First-principles data

Task: estimate the r²SCAN result for ordered In0.25Al0.75P (space group Cm, No. 8).
Answer: P-site bond length averaged over the 4 nearest neighbours 2.418 Å